crystal  space group  case  method  computed band gap [eV]
tetragonal SnLa$_{2}$O (001) surface  P4/nmm  film 9.2 angstroms in thickness  HSE06  0.00
Bi1.917Ir0.083Te3  R-3m  random alloy  HSE06  0.88